GGA-PBE run on Li2HN (R3m, no. 160) finished: unit cell volume (hexagonal axes, 12 atoms) = 101.0 Å³
r²SCAN run on Co2N (Pnnm, no. 58) finished: unit cell volume = 54.96 Å³, number of atoms in the cell = 6